BiTaO4 [P-1] by DFT (r2SCAN) (remark: without LO-TO splitting) → highest-frequency Γ mode without LO–TO splitting 913 cm-1
spinel trihafnium tetranitride by DFT-PBEsol (remark: without LO-TO splitting) → highest-frequency Γ mode without LO–TO splitting 805 cm-1
monoclinic La2Cu2O5 [C2/m] by DFT (r2SCAN) (remark: without LO-TO splitting) → highest-frequency Γ mode without LO–TO splitting 612 cm-1
monoclinic Cd5SnSTeSe4 [Cm] by MACE-MPA-0 (machine-learned potential) (remark: without LO-TO splitting) → highest-frequency Γ mode without LO–TO splitting 185 cm-1
PtCo3 [Pm-3m] by WC (remark: without LO-TO splitting) → highest-frequency Γ mode without LO–TO splitting 247 cm-1
monoclinic CuSc2B4O10 [P21/c] by DFT (r2SCAN) (remark: without LO-TO splitting) → highest-frequency Γ mode without LO–TO splitting 1114 cm-1
hexagonal NbAu2 [P6/mmm], at 4 GPa by DFT (r2SCAN) (remark: without LO-TO splitting) → highest-frequency Γ mode without LO–TO splitting 178 cm-1
tetragonal ZrTiPt2Si2 [P-4m2] by DFT-PBEsol (remark: without LO-TO splitting) → highest-frequency Γ mode without LO–TO splitting 351 cm-1
LaPS4 [P21/m] by r2SCAN+rVV10 (remark: without LO-TO splitting) → highest-frequency Γ mode without LO–TO splitting 611 cm-1
cubic MgYPt2 [Fm-3m] by PET-OMAD-S (machine-learned potential) (remark: without LO-TO splitting) → highest-frequency Γ mode without LO–TO splitting 245 cm-1
rhombohedral InGa2AlSb4 [R3m] by SevenNet-0 (machine-learned potential) (remark: without LO-TO splitting) → highest-frequency Γ mode without LO–TO splitting 279 cm-1
orthorhombic Sc2ZrO [Cmmm] by SevenNet-0 (machine-learned potential) (remark: doubtful: it relaxed to a cell whose proportions differ from the given one's by over 8%; without LO-TO splitting) → highest-frequency Γ mode without LO–TO splitting 374 cm-1
orthorhombic SrPb2F6 [Immm] by DFT (r2SCAN) (remark: without LO-TO splitting) → highest-frequency Γ mode without LO–TO splitting 324 cm-1
MnCo2Pd [P4mm] by PET-OMat-S (machine-learned potential) (remark: without LO-TO splitting) → highest-frequency Γ mode without LO–TO splitting 252 cm-1
tetragonal HfPd2 [I4/mmm] by DFT-PBEsol (remark: without LO-TO splitting) → highest-frequency Γ mode without LO–TO splitting 191 cm-1
hexagonal Mo3Rh2Co [P-6m2], at 8 GPa by DFT (r2SCAN) (remark: without LO-TO splitting) → highest-frequency Γ mode without LO–TO splitting 244 cm-1